Q: What does SevenNet-0 (machine-learned potential) give for Ru3Zn (Pmmm)?
A: The conventional cell volume is 55.66 Å³, the number of atoms in the cell is 4 and the volume per atom is 13.92 Å³.

Task: estimate the r2SCAN+rVV10 result for Ba2Pt (P-3m1).
Answer: conventional cell volume 133.9 Å³, number of atoms in the cell 3 and volume per atom 44.62 Å³

Task: estimate the r2SCAN+rVV10 result for ReGaSi (P4/nmm).
Answer: conventional cell volume (Z = 2) 81.06 Å³ and volume per atom 13.51 Å³

Q: What does r2SCAN meta-GGA give for Fr2PdPtH4 (Amm2)?
A: The conventional cell volume (Z = 2) is 368.3 Å³ and the volume per atom is 23.02 Å³.

Q: What does DFT (PBEsol) give for LiAgCO3 (Cc)?
A: The conventional cell volume is 265.4 Å³ and the number of formula units Z is 4.

Q: What does BLYP give for CsSCN (cesium thiocyanate) (Pnma) (remark: it relaxed far from the starting structure)?
A: The conventional cell volume (Z = 4) is 570.4 Å³.

Q: What does OFR2 give for Zn3MgO (Pm-3m)?
A: The conventional cell volume (Z = 1) is 75.64 Å³.

Q: What does r2SCAN meta-GGA give for scheelite scandium vanadate?
A: The conventional cell volume (Z = 4) is 249.8 Å³.

Q: What does HSE06 hybrid DFT give for WNi3 (Pm-3m)?
A: The conventional cell volume (4 atoms) is 46.91 Å³ and the volume per atom is 11.73 Å³.

Q: What does r2SCAN meta-GGA give for Zr4NbPd3 (P4/mmm)?
A: The conventional cell volume (Z = 1) is 151.6 Å³.

Task: estimate the rigid-ion Morse (force field) result for MgZnTi2O6 (R3).
Answer: conventional cell volume (hexagonal axes) 313.9 Å³, number of formula units Z 3 and volume per atom 10.46 Å³

Task: estimate the r2SCAN meta-GGA result for W4TiC5 (P-6m2).
Answer: conventional cell volume 104.6 Å³ and number of formula units Z 1

Q: What does r2SCAN meta-GGA give for Mg2SnPbPAs3 (P1)?
A: The conventional cell volume is 221.8 Å³ and the number of formula units Z is 1.

Task: estimate the r2SCAN meta-GGA result for Nb2MoO3 (P4/mmm).
Answer: conventional cell volume 73.50 Å³, number of formula units Z 1 and volume per atom 12.25 Å³

Task: estimate the r2SCAN meta-GGA result for CrNbF6 (P4/mmm).
Answer: conventional cell volume (8 atoms) 127.3 Å³

Q: What does DFT (PBE) give for Ti2CrN3 (Immm)?
A: The conventional cell volume (12 atoms) is 111.9 Å³.

Task: estimate the SevenNet-0 (machine-learned potential) result for LuHOSe (P21/m).
Answer: conventional cell volume 127.2 Å³ and number of atoms in the cell 8

Task: estimate the r2SCAN+U result for MnSiF6 (R-3).
Answer: conventional cell volume (hexagonal axes) 286.6 Å³, number of formula units Z 3 and volume per atom 11.94 Å³

Task: estimate the r2SCAN+U result for Ni4V9O27 (P-1).
Answer: conventional cell volume (Z = 2) 867.2 Å³ and volume per atom 10.84 Å³

Task: estimate the r2SCAN+U+rVV10 result for Mn2Cl5 (P21).
Answer: conventional cell volume 319.1 Å³, number of formula units Z 2 and volume per atom 22.79 Å³

Q: What does PET-OMat-S (machine-learned potential) give for TaCo2 (I41/amd)?
A: The conventional cell volume (24 atoms) is 306.3 Å³ and the volume per atom is 12.76 Å³.

Task: estimate the DFT (PBE) result for PbCrO4 (lead chromate) (I41/amd).
Answer: conventional cell volume (24 atoms) 391.4 Å³

Task: estimate the r2SCAN+rVV10 result for Sc4Bi3 (I-43d).
Answer: conventional cell volume 698.3 Å³ and number of formula units Z 4

Task: estimate the DFT (PBEsol) result for CoGaAl2 (Cmcm).
Answer: conventional cell volume (16 atoms) 221.5 Å³ and volume per atom 13.85 Å³

Q: What does r2SCAN meta-GGA give for YMgPd4Al2 (R-3m)?
A: The conventional cell volume (hexagonal axes) is 403.4 Å³, the number of formula units Z is 3 and the volume per atom is 16.81 Å³.

Task: estimate the MS0 result for TiWAl (I4mm).
Answer: conventional cell volume 94.36 Å³ and number of formula units Z 2

Q: What does CHGNet 0.3.0 (machine-learned potential) give for W2TiVO8 (Imm2) (remark: doubtful: it relaxed to a cell whose proportions differ from the given one's by over 8%)?
A: The conventional cell volume (24 atoms) is 276.3 Å³.

Task: estimate the DFT (PBE) result for Mg6MnVS8 (Fm-3m).
Answer: conventional cell volume 1119 Å³ and number of formula units Z 4

Q: What does DFT (PBE) give for ordered Ga0.25Al0.75 (C2/m)?
A: The conventional cell volume (8 atoms) is 136.1 Å³ and the volume per atom is 17.01 Å³.

Q: What does PET-OMAD-S (machine-learned potential) give for Ca6AsP2I3 (C2/m)?
A: The conventional cell volume is 694.8 Å³, the number of atoms in the cell is 24 and the volume per atom is 28.95 Å³.

Q: What does DFT-LDA give for CrRh2 (P63/mmc)?
A: The conventional cell volume (6 atoms) is 75.21 Å³.

Task: estimate the DFT (PBEsol) result for Na2H2OS (Pm).
Answer: conventional cell volume 83.15 Å³ and number of atoms in the cell 6